DFT results

## a-O₆₂.₅Al₂₅Hf₁₂.₅, Agᵢ, mean over sites
HSE results
remark: this method missed its lab check; a learned potential made the glass
vertical trap level above the valence band edge for q = +3 → +2: 1.89 eV
vertical defect level below Ec, charge state +3 to +2: 3.89 eV
vertical trap level above the valence band edge for q = +2 → +1: 2.47 eV
vertical defect level below Ec, charge state +2 to +1: 3.26 eV
vertical trap level above the valence band edge for q = 0 → +1: 3.20 eV
vertical defect level below Ec, charge state 0 to +1: 2.54 eV